Q: What does r2SCAN give for beta-Sn3N4?
A: The unit-cell volume (Z = 2) is 233.0 Å³.

Q: What does rev-vdW-DF2 give for Ge3S2Se2Te2 (P3m1)?
A: The cell volume V is 209.2 Å³ and the number of formula units Z is 1.

Task: estimate the PBEsol result for BaFeTeO6 (P312) (remark: doubtful).
Answer: cell volume 128.9 Å³, number of formula units Z 1 and volume per atom 14.32 Å³

Q: What does r2SCAN give for ZnInSn (F-43m)?
A: The unit cell volume is 289.3 Å³ and the number of atoms in the cell is 12.

Task: estimate the r2SCAN result for Mg4PdTl (I422).
Answer: conventional cell volume 253.5 Å³, number of formula units Z 2 and volume per atom 21.12 Å³

Q: What does HSE06 give for N-Nb2O5?
A: The unit cell volume is 1567 Å³ and the number of formula units Z is 16.

Task: estimate the r2SCAN result for Mo2PdB2 (Pmmn).
Answer: cell volume V 112.4 Å³ and number of formula units Z 2

Q: What does HSEsol give for Cs2GeI2Br4 (C2/m)?
A: The unit-cell volume is 1354 Å³ and the number of atoms in the cell is 36.